C4H4CuN4O6 (Pmna) was studied in r2SCAN+rVV10, where its Vzz(H) equals 2.75 ×10²¹ V/m², its quadrupole asymmetry parameter for hydrogen equals 0.07, its H quadrupolar coupling constant CQ (absolute value) equals 0.190 MHz and its highest H NQR frequency equals 0.146 MHz. CaScIrO6 (P-31c) was studied in DFT (r2SCAN), where its Vzz(Ca) equals -0.38 ×10²¹ V/m², its quadrupole asymmetry parameter for calcium equals 0.00, its Ca quadrupolar coupling constant CQ (absolute value) equals 0.377 MHz, its highest Ca NQR frequency equals 0.081 MHz, its Vzz(Sc) equals 1.52 ×10²¹ V/m² and its quadrupole asymmetry parameter for scandium equals 0.00. VFe3Co2 (C2/m) was studied in DFT (r2SCAN), where its Vzz(V) equals 1.20 ×10²¹ V/m², its quadrupole asymmetry parameter for vanadium equals 0.57, its V quadrupolar coupling constant CQ (absolute value) equals 1.51 MHz and its highest V NQR frequency equals 0.313 MHz. Within r2SCAN+rVV10, CaSnCl6 (C2/m) is found to have a Vzz(Ca) of -1.97 ×10²¹ V/m², a quadrupole asymmetry parameter for calcium of 0.10, a Ca quadrupolar coupling constant CQ (absolute value) of 1.95 MHz, a highest Ca NQR frequency of 0.417 MHz, a Vzz(Sn) of 3.30 ×10²¹ V/m² and a quadrupole asymmetry parameter for tin of 0.27. LiY6Al5 (Cmmm) was studied in DFT (r2SCAN), where its Vzz(Li) equals 0.02 ×10²¹ V/m². CaYCuAu (Amm2) was studied in DFT (r2SCAN), where its Vzz(Cu) equals -2.97 ×10²¹ V/m², its quadrupole asymmetry parameter for copper equals 0.52, its Cu quadrupolar coupling constant CQ (absolute value) equals 15.8 MHz and its highest Cu NQR frequency equals 8.24 MHz. MnPd9Al2 (P4/mmm) was studied in DFT (r2SCAN), where its Vzz(Mn) equals 0.21 ×10²¹ V/m², its quadrupole asymmetry parameter for manganese equals 0.00, its Mn quadrupolar coupling constant CQ (absolute value) equals 1.66 MHz, its highest Mn NQR frequency equals 0.497 MHz, its Vzz(Al) equals -0.12 ×10²¹ V/m² and its quadrupole asymmetry parameter for aluminum equals 0.00. Within r2SCAN+rVV10, potassium selenocyanate (KSeCN) (P21/c) is found to have a Vzz(N) of -5.41 ×10²¹ V/m², a quadrupole asymmetry parameter for nitrogen of 0.09, a N quadrupolar coupling constant CQ (absolute value) of 2.68 MHz, a highest N NQR frequency of 2.06 MHz, a Vzz(Se) of 57.5 ×10²¹ V/m² and a quadrupole asymmetry parameter for selenium of 0.05. TaCoRu (P63/mmc) was studied in DFT (r2SCAN), where its Vzz(Ta) equals 10.4 ×10²¹ V/m², its quadrupole asymmetry parameter for tantalum equals 0.00, its Ta quadrupolar coupling constant CQ (absolute value) equals 800 MHz, its highest Ta NQR frequency equals 171 MHz, its Vzz(Co) equals 7.72 ×10²¹ V/m² and its quadrupole asymmetry parameter for cobalt equals 0.00. Within DFT (r2SCAN), Ca2Pd2Ag3 (C2/m) is found to have a Vzz(Ca) of 1.37 ×10²¹ V/m², a quadrupole asymmetry parameter for calcium of 0.64, a Ca quadrupolar coupling constant CQ (absolute value) of 1.35 MHz, a highest Ca NQR frequency of 0.276 MHz, a Vzz(Pd) of -10.0 ×10²¹ V/m² and a quadrupole asymmetry parameter for palladium of 0.78. MgZn2-type KAu2 was studied in DFT (r2SCAN), where its Vzz(K) equals -0.75 ×10²¹ V/m², its quadrupole asymmetry parameter for potassium equals 0.00, its K quadrupolar coupling constant CQ (absolute value) equals 1.09 MHz and its highest K NQR frequency equals 0.544 MHz. CaIrAs (Cmcm) was studied in DFT (r2SCAN), where its Vzz(Ca) equals 0.79 ×10²¹ V/m², its quadrupole asymmetry parameter for calcium equals 0.30, its Ca quadrupolar coupling constant CQ (absolute value) equals 0.776 MHz, its highest Ca NQR frequency equals 0.165 MHz, its Vzz(As) equals 5.05 ×10²¹ V/m² and its quadrupole asymmetry parameter for arsenic equals 0.61. Sc3Ni20B6 (Fm-3m) was studied in DFT (r2SCAN), where its Vzz(B) equals 0.09 ×10²¹ V/m², its quadrupole asymmetry parameter for boron equals 0.00, its B quadrupolar coupling constant CQ (absolute value) equals 0.085 MHz and its highest B NQR frequency equals 0.042 MHz. Within DFT (r2SCAN), MnNi4In (F-43m) is found to have a Vzz(Mn) of 0.00 ×10²¹ V/m², a Vzz(Ni) of -2.85 ×10²¹ V/m², a quadrupole asymmetry parameter for nickel of 0.00, a Ni quadrupolar coupling constant CQ (absolute value) of 11.2 MHz, a highest Ni NQR frequency of 5.58 MHz and a Vzz(In) of 0.00 ×10²¹ V/m². Cd2FeNpO6 (P-1) was studied in r2SCAN+U, where its Vzz(Cd) equals 14.9 ×10²¹ V/m², its quadrupole asymmetry parameter for cadmium equals 0.09, its Vzz(Fe) equals 16.0 ×10²¹ V/m² and its quadrupole asymmetry parameter for iron equals 0.17. C32H28F6N8O4Zn (P-1) was studied in r2SCAN+rVV10, where its Vzz(Zn) equals 5.45 ×10²¹ V/m², its quadrupole asymmetry parameter for zinc equals 0.16, its Zn quadrupolar coupling constant CQ (absolute value) equals 16.1 MHz and its highest Zn NQR frequency equals 4.80 MHz.